Computed values

* Sr3Te2S (P-3m1): r2SCAN+rVV10 Sr-projected mean phonon frequency 111 cm-1, Te-projected mean phonon frequency 94 cm-1, S-projected mean phonon frequency 176 cm-1
* Sc5PdPt2 (Pbam): r²SCAN Sc-3d N(EF) per eV per Sc atom 0.68, Pd-4d N(EF) per eV per Pd atom 0.10, Pt-5d N(EF) per eV per Pt atom 0.15